crystal  space group  theory  result
Ce4TiO4S4  C2/m, no. 12  r²SCAN  saturation magnetization 0.18 T; spin polarization of the density of states at the Fermi level 100 %
BaAuVTe3  P2_1/m, no. 11  r2SCAN+rVV10  saturation magnetization 0.15 T; spin polarization of the density of states at the Fermi level 83 %
TlPu3O9  P-1  r2SCAN+U  saturation magnetization 0.37 T
RbPuNbO6  C2  r2SCAN+U  saturation magnetization 0.13 T
Ti4MoCo5  P4/mmm, no. 123  r²SCAN  saturation magnetization 0.54 T; spin polarization of the density of states at the Fermi level 55 %
Rb2UPuO6  Fm-3m, no. 225  r²SCAN  saturation magnetization 0.29 T
K2YbCuCl6  Fm-3m  r2SCAN+rVV10  saturation magnetization 0.045 T; spin polarization of the density of states at the Fermi level -100 %
CaEu2YbAs2O  Immm  r²SCAN  saturation magnetization 0.99 T; spin polarization of the density of states at the Fermi level 94 %
C6H18Cl4CoN2  P-1, no. 2  r2SCAN+rVV10  saturation magnetization 0.11 T
Hf2NbFe  P4/mmm  r²SCAN  saturation magnetization 0.084 T; spin polarization of the density of states at the Fermi level 13 %
LiNpSeS  R3m, no. 160  r²SCAN  saturation magnetization 0.50 T
BaFe3(PO4)3  Imma, no. 74  r2SCAN+U  saturation magnetization 0.15 T
CeAg3I8  R-3m, no. 166  r2SCAN+rVV10  saturation magnetization 0.027 T; spin polarization of the density of states at the Fermi level -57 %
Tl3Ac2NpTe6  C2/m, no. 12  r2SCAN+rVV10  saturation magnetization 0.10 T
YScMg  Cmcm, no. 63  r²SCAN  saturation magnetization 0.16 T; spin polarization of the density of states at the Fermi level -8 %
RbEuSb  P4/nmm, no. 129  r2SCAN+rVV10  saturation magnetization 0.63 T